First-principles data

r2SCAN gives cubic inverse perovskite Ca3GeO (temperature: 300, doping: 18) a Nv*K* at 300 K and an electron density of 10¹⁸/cm³ of 3.3, a thermoelectric power factor (PF) anisotropy ratio, best/worst axis, with electron doping optimized for the best axis (T = 300 K) of 1.0, a Fermi surface complexity factor at a hole concentration of 10¹⁸ cm⁻³ and 300 K of 2.1 and a peak σS² along the most favourable axis relative to σS² along the least favourable axis at equal p-type doping (300 K) of 1.0.